{"compound": "delafossite CuInO₂", "space_group": "R3̄m", "system": "+1.2% shear strain between [11-20] and [1-100]", "method": "DFT (LDA)", "calculated electronic band gap [eV]": 0.31}
{"compound": "ML SnSe on an AuAl₂(111) electrode", "method": "r2SCAN+rVV10", "remark": "the sheet didn't stay whole", "rigid work of separation [J/m^2]": 1.170, "interlayer distance [Å]": 2.437, "WF of the contact [eV]": 4.462, "vacuum level shift on adding the 2D layer [eV]": -0.322}
{"compound": "SrMg2Cu", "space_group": "Cmcm", "method": "DFT-r2SCAN", "wavelength of the dip in reflectivity [nm]": 650, "R_min at the reflectivity dip [%]": 54}
{"compound": "MnO", "space_group": "P6₃/mmc", "measured": "MnO (Fm-3m): formation enthalpy -384.9 kJ/mol (298 K, nonstoichiometric compound)", "method": "r2SCAN+U", "formation energy from the elements [eV per atom]": -1.95}
{"compound": "MgHfN₂", "space_group": "I4₁/amd", "method": "HSE06 + SOC", "electrical conductivity per relaxation time σ/τ of the undoped material at 900 K [×10¹⁸ per Ω m s]": 0.00012}
{"compound": "LaZr2Pb", "space_group": "Cmcm", "method": "DFT-r2SCAN", "Debye temperature (elastic) [K]": 222.0}
{"compound": "β-Ca₂SiO₄", "space_group": "P2₁/c", "measured": "Ca2SiO4 (phase not stated): Young's modulus 140 GPa", "method": "DFT-r2SCAN", "shear elastic modulus [GPa]": 57, "Young's modulus [GPa]": 145}
{"compound": "Sb2TeS2", "space_group": "R3m", "system": "holes", "method": "r2SCAN + SOC", "remark": "The undoped crystal's own electrons and holes change the coefficient by 10 μV/K or more up to 10¹⁸ per cm³ at 600 K and up to 10¹⁹ at 900 K, and the second set's often at heavier doping and lower temperature too. Those values hang on the gap, and on giving electrons and holes the same relaxation time. r2SCAN usually makes a gap too narrow. HSE06 gives these bands a gap of 0.70 eV", "peak τ-scaled power factor σS²/τ at 300 K [×10¹⁰ W/(m K² s)]": 28, "peak τ-scaled power factor σS²/τ at 600 K [×10¹⁰ W/(m K² s)]": 71, "peak τ-scaled power factor σS²/τ at 900 K [×10¹⁰ W/(m K² s)]": 110}
{"compound": "PbB₄O₇", "space_group": "Pmn2₁", "method": "DFT-r2SCAN", "shear elastic modulus [GPa]": 128, "Young's modulus [GPa]": 303}
{"compound": "Ti₅Pt₆Zn", "space_group": "Immm", "method": "DFT-r2SCAN", "Ti 3d partial density of states at the Fermi level per eV per Ti atom": 1.03, "Pt 5d partial density of states at the Fermi level per eV per Pt atom": 0.27, "Zn 3d partial density of states at the Fermi level per eV per Zn atom": 0.017}
{"compound": "Mn2ZnAs2", "space_group": "P-3m1", "method": "vdW-DF3-opt2", "spin moment per Mn atom [Bohr magnetons]": 3.06}
{"compound": "NbFeCoIn", "space_group": "F4̄3m", "method": "DFT-r2SCAN", "absorption cross section per unit volume of a small sphere in water from 400 to 700 nm [μm²/μm³]": 9.8, "absorption cross section per unit volume of a small sphere in water from 700 to 1350 nm [μm²/μm³]": 4.2}
{"compound": "ZnCo₄Se₈", "space_group": "F4̄3m", "method": "DFT-r2SCAN", "mean net atomic charge of Zn from Bader analysis [e]": 0.75, "mean net atomic charge of Co from Bader analysis [e]": 0.57, "mean net atomic charge of Se from Bader analysis [e]": -0.38}
{"compound": "Li3N", "space_group": "Pm-3m", "method": "DFT-r2SCAN", "remark": "without LO-TO splitting", "highest phonon wavenumber at q = 0 (without LO–TO splitting) [1/cm]": 679}
{"compound": "ZrMoMn", "space_group": "Imma", "method": "DFT-r2SCAN", "largest magnetic moment from the spin density integrated over an atomic sphere [Bohr magnetons]": 2.75, "energy by which the best altermagnetic configuration is favored over the best non-altermagnetic one [meV per magnetic atom]": -188}
{"compound": "MgLa₂CoC", "space_group": "P4/mmm", "method": "MACE-MPA-0 (machine-learned potential)", "volume [Å3/atom]": 21.9}